Calculated properties

| formula | space group | method | remark | result |
|---|---|---|---|---|
| UMn₂Ge₂ | I4/mmm, No. 139 | PBE | - | magnetic moment per formula unit 1.32 μB |
| CsWCl5 | P4/m | r²SCAN+U | - | total magnetic moment 0.00 μB per formula unit |
| MnFe₃Pt₂Ni₂ | Pmmm, No. 47 | PBE | another spin order may be lower | magnetic moment 13.74 μB per formula unit |
| TaAlSi38C40 | Pmm2 | r²SCAN+rVV10 | - | magnetic moment per formula unit 0.00 μB |